Simulation summary

## alpha-P4S3 (space group Pnma, no. 62), K interstitial defect
the study of a defect in DD-RSH-CAM (with r2SCAN+rVV10's lattice and size correction) results
DD-RSH-CAM donor ionization energy: 0.59 eV
DD-RSH-CAM acceptor ionisation energy of the defect, measured from the valence band edge: 3.61 eV
DD-RSH-CAM energy separation between the deepest defect level and the nearer of the VBM and CBM: 0.59 eV

## gittinsite (CaZrSi2O7), N at the O position, site 2b at 0 0.23 0.5
r2SCAN with HSE06 band edges results
emission linewidth at room temperature for electron capture by the 0 charge state: 0.83 eV

## Tb2Cr2C3 (space group C2/m)
r²SCAN results
chromium electric field gradient (V_zz): 1.15 ×10²¹ V/m²
η_Q(Cr): 0.44
Cr quadrupolar coupling constant C_Q (absolute value): 4.18 MHz
highest zero-field quadrupole resonance frequency of the Cr nuclei: 2.16 MHz

## YAg(110)/WO3(001) junction
r2SCAN+rVV10 results
d_min (film–substrate): 2.15 Å
interfacial dipole shift: -2.64 eV

## Ag2CuVTe4 (001) (space group P-42m, no. 111), terminated by half a layer of Cu, with 2 Te beneath
r2SCAN+rVV10 results
energy of the lowest unoccupied surface state below the CBM: 0.15 eV
mean in-plane tensile surface stress: 0.1 N/m

## LaCoSn2Bi (space group P4/mmm)
r2SCAN+rVV10 results
λ_dip (reflectance): 410 nm
reflectivity at the dip: 54 %

## C14H11Br2N3O2 (space group P-1, no. 2)
r2SCAN+rVV10 results
energy above hull (E_hull): 404 meV/atom
crystal binding energy relative to isolated atoms: 4.91 eV/atom
mass per unit volume: 1.87 g cm⁻³

## MnFe2InC (space group C2/m)
r²SCAN results
D(E_F): 0.38 per eV per atom

## Ba2Sc2O5 (space group P2_1/c, no. 14)
GGA-PBEsol results
median ħω of optical transitions: 7.713 eV

## Sb2Te(0001) contact on Bi2O3(010)
r2SCAN+rVV10 with HSE06 band edges results
remark: this method failed a lab check: a barrier's change between two metals on one substrate
Schottky barrier to the valence band: 2.35 eV

## half-Heusler ScNiSb (space group F-43m, no. 216), electrons in the conduction band
r2SCAN + spin-orbit coupling results
remark: The undoped crystal's own electrons and holes change the coefficient by 10 μV/K or more up to 10¹⁸ per cm³ at 300 K, up to 10¹⁹ at 600 K and up to 10²⁰ at 900 K, and the second set's often at heavier doping and lower temperature too. Those values, of which some even have their sign reversed, hang on the gap, and on giving electrons and holes the same relaxation time. HSE06 gives these bands a gap of 0.35 eV
max. power factor/τ (T = 300 K): 21 ×10¹⁰ W/(m K² s)
max. power factor/τ (T = 600 K): 54 ×10¹⁰ W/(m K² s)
max. power factor/τ (T = 900 K): 91 ×10¹⁰ W/(m K² s)

## FePt2Ni (space group P4/mmm, no. 123), -1.5% biaxial strain in the (001) plane
DFT-LDA results
DOS within ~0.2 eV of E_F: 0.986 states/eV per atom
average Fermi velocity: 2.934 10⁵ m/s
spin polarisation near the Fermi level: -56.13 %
max. atomic spin moment m_s: 3.024 μB

## Ga2AlB3N2P4 (space group Cm), +0.75% biaxial strain in the (001) plane
r²SCAN results
remark: without LO-TO splitting
ω_max(Γ): 904 cm-1

## Ca2CmSbO6 (space group Pc, no. 7)
r²SCAN results
hole effective mass at 16° from the c axis: 11 m0
effective mass of holes at 16° to the bc-plane normal: 11 m0
m_h* (∥ b): 12 m0

## non-crystalline Si24.6La8.5Ca2.5O64.4
r²SCAN results
remark: a learned potential made the glass
DC dielectric constant: 9.17

## Heusler MnNi2Sb (space group Fm-3m)
GGA-PBEsol results
DOS within ~0.2 eV of E_F: 0.554 states/eV per atom
average Fermi velocity: 4.552 10⁵ m/s
spin polarisation near the Fermi level: -10.42 %
max. atomic spin moment m_s: 3.521 μB